DFT results

Co1 Pt5 Rh2 [Fmmm, orthorhombic] by r2SCAN with spin–orbit coupling -> anisotropy field Ba 12 T, dimensionless magnetic hardness (κ) 3.10, BH_max limit 79 kJ/m³, spin magnetisation 0.63 T
ZrCo5 [P6/mmm] by r2SCAN with spin–orbit coupling -> anisotropy field Ba 5.9 T, dimensionless magnetic hardness (κ) 1.63, BH_max limit 250 kJ/m³, spin magnetisation 1.12 T